Computed values

When AgScF5 in Immm is calculated with HSE, the maximum magnitude of the atomic-sphere moment μ(Ag) is 0.64 μB. When SrYMn2O6 in Pmn21 is calculated with HSE, the maximum magnitude of the atomic-sphere moment μ(Mn) is 3.14 μB. We ran HSE on Br1 Cl1 Fe1 O2 Pb2 in Cm and found that its maximum magnitude of the atomic-sphere moment μ(Fe) is 3.30 μB. When Ca2 N2 Ni1 in C2/m is calculated with HSE, the maximum magnitude of the atomic-sphere moment μ(Ni) is 0.93 μB and the maximum magnitude of the atomic-sphere moment μ(N) is 0.11 μB. We ran HSE on F4 Rb1 V1 in Cmmm and found that its maximum magnitude of the atomic-sphere moment μ(V) is 1.51 μB. When Ca3CmTi4O12 in Pm is calculated with HSE, the largest absolute local magnetic moment on Cm (within atomic spheres) is 6.43 μB and the maximum magnitude of the atomic-sphere moment μ(Ti) is 0.19 μB. When As1 Cu1 F7 in Imma is calculated with HSE, the maximum magnitude of the atomic-sphere moment μ(Cu) is 0.82 μB. When Ni4(PO4)3 in I-42d is calculated with HSE, the maximum magnitude of the atomic-sphere moment μ(Ni) is 1.72 μB.